First-principles data

| Formula | Symmetry | Case | Functional | Remark | Formation enthalpy [eV per atom] |
|---|---|---|---|---|---|
| Al6CuRh2Pt3 | Cmmm | - | PBEsol | - | -0.88 |
| Sn2NbHf3C2 | P3m1 | - | r2SCAN | - | -0.74 |
| VAlNd2O6 | P2_1/c | - | r2SCAN+U | - | -3.43 |
| GeSi | P3_112 | - | r2SCAN | - | 0.07 |
| Rh6TaZr5 | C2/m | - | r2SCAN | - | -0.82 |
| AuAgC2O6 | R-3 | 1 + 1 superlattice | rSCAN | doubtful: it includes the strain energy of another functional's geometry | -0.82 |
| AmAg3F8 | C2/m | - | r2SCAN | - | -2.22 |
| Zn2S | Pa-3 | - | HSE06 | - | -0.11 |
| MoVSe4 | P-6m2 | - | LDA | doubtful: it includes the strain energy of another functional's geometry | -0.71 |
| CuNiRhHf | Pmmm | - | MACE-MPA-0 (machine-learned potential) | - | -0.58 |
| Ag3PSe4 | I-42m | - | r2SCAN+rVV10 | - | -0.11 |
| Ga2CuY2 | P4/mbm | - | r2SCAN | - | -0.53 |